First-principles data

With r²SCAN, we obtain for hexagonal Sc3PtGa3Ge2 in P-62m an occupation n_3d per Sc atom of 1.9, a mean energy of the filled scandium 3d states measured from the Fermi level of -2.53 eV, an occupation n_5d per Pt atom of 8.9, a mean energy of the filled platinum 5d states measured from the Fermi level of -4.69 eV, an occupation n_4s per Ga atom of 1.1 and a mean energy of the filled gallium 4s states measured from the Fermi level of -7.80 eV.
Calculations on NiTe2Se2 in C2/m with r²SCAN+rVV10 yield an occupation n_4p per Se atom of 4.4 and a mean energy of the filled selenium 4p states measured from the Fermi level of -3.14 eV.
With r²SCAN, we obtain for monoclinic Au2GaBi in C2/m an occupation n_6s per Bi atom of 1.9, a mean energy of the filled bismuth 6s states measured from the Fermi level of -10.92 eV, an occupation n_6p per Bi atom of 3.1 and a mean energy of the filled bismuth 6p states measured from the Fermi level of -3.21 eV.
With r²SCAN+rVV10, we obtain for Rb3TaTe2S2 in Fmm2 an occupation n_4p per Rb atom of 6.0, a barycentre of the filled part of the Rb 4p band referenced to the valence band edge E_v of -10.64 eV, an occupation n_5d per Ta atom of 3.7, an occupation n_5s per Te atom of 1.8, a barycentre of the filled part of the Te 5s band referenced to the valence band edge E_v of -9.59 eV and an occupation n_5p per Te atom of 4.9.
With r²SCAN+rVV10, we obtain for monoclinic Rb3PrAc2S6 in C2/m an occupation n_4p per Rb atom of 6.0, a barycentre of the filled part of the Rb 4p band referenced to the valence band edge E_v of -9.72 eV, an occupation n_5d per Pr atom of 1.7, an occupation n_6d per Ac atom of 1.8, an occupation n_5f per Ac atom of 0.5 and a barycentre of the filled part of the Ac 5f band referenced to the valence band edge E_v of -1.85 eV.
With r²SCAN, we obtain for tetragonal Sc2HfGa in P4/mmm an occupation n_3d per Sc atom of 1.8, a mean energy of the filled scandium 3d states measured from the Fermi level of -1.43 eV, an occupation n_5d per Hf atom of 3.1, a mean energy of the filled hafnium 5d states measured from the Fermi level of -1.15 eV, an occupation n_4s per Ga atom of 1.3 and a mean energy of the filled gallium 4s states measured from the Fermi level of -6.52 eV.
With r²SCAN+rVV10, we obtain for orthorhombic Rb2NiPt2Se4 in Fmmm an occupation n_4p per Se atom of 4.6 and a barycentre of the filled part of the Se 4p band referenced to the valence band edge E_v of -3.69 eV.
With r²SCAN, we obtain for orthorhombic CaIrGa3Al in Pmma an occupation n_3p per Al atom of 2.1 and a mean energy of the filled aluminum 3p states measured from the Fermi level of -3.80 eV.
Calculations on hexagonal PrP3O9·3H2O in P-6 with r²SCAN yield an occupation n_2p per O atom of 5.0 and a barycentre of the filled part of the O 2p band referenced to the valence band edge E_v of -2.88 eV.
With r²SCAN+rVV10, we obtain for BaCuInSe3 in Cmcm an occupation n_5p per In atom of 1.6, an occupation n_4p per Se atom of 4.9 and a barycentre of the filled part of the Se 4p band referenced to the valence band edge E_v of -2.78 eV.
With r²SCAN, we obtain for hexagonal La2Pt3Zn6 in P-62m an occupation n_3d per Zn atom of 10 and a mean energy of the filled zinc 3d states measured from the Fermi level of -7.50 eV.
Calculations on tetragonal Ra2MgF6 in I4/mmm with r²SCAN yield an occupation n_2p per F atom of 5.8 and a barycentre of the filled part of the F 2p band referenced to the valence band edge E_v of -1.28 eV.
With r²SCAN, we obtain for monoclinic BaGa7 in C2/m an occupation n_5p per Ba atom of 5.9, a mean energy of the filled barium 5p states measured from the Fermi level of -14.22 eV, an occupation n_4s per Ga atom of 1.1, a mean energy of the filled gallium 4s states measured from the Fermi level of -6.36 eV, an occupation n_4p per Ga atom of 2.1 and a mean energy of the filled gallium 4p states measured from the Fermi level of -3.75 eV.
Calculations on orthorhombic AuGeS in Amm2 with r²SCAN yield an occupation n_5d per Au atom of 9.6, a mean energy of the filled gold 5d states measured from the Fermi level of -4.73 eV, an occupation n_4s per Ge atom of 1.6, a mean energy of the filled germanium 4s states measured from the Fermi level of -8.80 eV, an occupation n_4p per Ge atom of 2.4 and an occupation n_3p per S atom of 4.5.
With r²SCAN, we obtain for tetragonal ZrFe2B2 in I4/mmm an occupation n_4d per Zr atom of 3.0, a mean energy of the filled zirconium 4d states measured from the Fermi level of -3.18 eV, an occupation n_3d per Fe atom of 6.7, a mean energy of the filled iron 3d states measured from the Fermi level of -2.84 eV, an occupation n_2p per B atom of 2.7 and a mean energy of the filled boron 2p states measured from the Fermi level of -3.76 eV.
Calculations on orthorhombic Ba3Pt4Ga4 in Cmcm with r²SCAN yield an occupation n_5p per Ba atom of 6.0, a mean energy of the filled barium 5p states measured from the Fermi level of -13.92 eV, an occupation n_5d per Pt atom of 9.2, a mean energy of the filled platinum 5d states measured from the Fermi level of -3.16 eV, an occupation n_4s per Ga atom of 1.3 and a mean energy of the filled gallium 4s states measured from the Fermi level of -6.41 eV.
With r²SCAN, we obtain for Li2AlO(BO3) in P21/c an occupation n_3p per Al atom of 0.7, a barycentre of the filled part of the Al 3p band referenced to the valence band edge E_v of -3.44 eV, an occupation n_2p per B atom of 1.1, a barycentre of the filled part of the B 2p band referenced to the valence band edge E_v of -4.08 eV, an occupation n_2p per O atom of 5.2 and a barycentre of the filled part of the O 2p band referenced to the valence band edge E_v of -2.32 eV.
With r²SCAN, we obtain for tetragonal LaRhGa5 in P4/mmm an occupation n_5d per La atom of 2.6, a mean energy of the filled lanthanum 5d states measured from the Fermi level of -2.77 eV, an occupation n_4f per La atom of 0.2, a mean energy of the filled lanthanum 4f states measured from the Fermi level of -1.52 eV, an occupation n_4d per Rh atom of 8.3 and a mean energy of the filled rhodium 4d states measured from the Fermi level of -3.00 eV.
With r²SCAN, we obtain for monoclinic Cu2ZrSeS2 in C2/m an occupation n_3d per Cu atom of 9.7, a barycentre of the filled part of the Cu 3d band referenced to the valence band edge E_v of -2.36 eV, an occupation n_4d per Zr atom of 2.8, an occupation n_4p per Se atom of 4.8, a barycentre of the filled part of the Se 4p band referenced to the valence band edge E_v of -3.64 eV and an occupation n_3p per S atom of 4.7.
Calculations on rhombohedral CrVO3 in R-3 with r²SCAN+U yield an occupation n_3d per Cr atom of 4.1, a barycentre of the filled part of the Cr 3d band referenced to the valence band edge E_v of -3.18 eV, an occupation n_3d per V atom of 3.1, a barycentre of the filled part of the V 3d band referenced to the valence band edge E_v of -2.50 eV, an occupation n_2p per O atom of 5.0 and a barycentre of the filled part of the O 2p band referenced to the valence band edge E_v of -4.66 eV.
Calculations on monoclinic KAcSiSe4 in P21/m with r²SCAN+rVV10 yield an occupation n_4p per Se atom of 4.6 and a barycentre of the filled part of the Se 4p band referenced to the valence band edge E_v of -1.86 eV.
Calculations on tetragonal CsAg2Hg2F7 in I4/mmm with r²SCAN yield an occupation n_5p per Cs atom of 6.0, a mean energy of the filled cesium 5p states measured from the Fermi level of -7.14 eV, an occupation n_4d per Ag atom of 9.9, a mean energy of the filled silver 4d states measured from the Fermi level of -1.41 eV, an occupation n_5d per Hg atom of 9.9 and a mean energy of the filled mercury 5d states measured from the Fermi level of -5.51 eV.
With r²SCAN, we obtain for tetragonal Sr2CaRh4Sn3 in P-4m2 an occupation n_4d per Rh atom of 8.7, a mean energy of the filled rhodium 4d states measured from the Fermi level of -2.16 eV, an occupation n_5s per Sn atom of 1.5, a mean energy of the filled tin 5s states measured from the Fermi level of -7.83 eV, an occupation n_5p per Sn atom of 3.0 and a mean energy of the filled tin 5p states measured from the Fermi level of -2.88 eV.
With r²SCAN, we obtain for tetragonal CaLaPd5Sn2 in P4/mmm an occupation n_5d per La atom of 2.1, a mean energy of the filled lanthanum 5d states measured from the Fermi level of -3.00 eV, an occupation n_4f per La atom of 0.2, a mean energy of the filled lanthanum 4f states measured from the Fermi level of -2.68 eV, an occupation n_4d per Pd atom of 9.3 and a mean energy of the filled palladium 4d states measured from the Fermi level of -3.07 eV.